Simulation summary

[r2SCAN+U+rVV10] CoW2Cl10 (Cc): elastic stiffness C46 = 1.5 GPa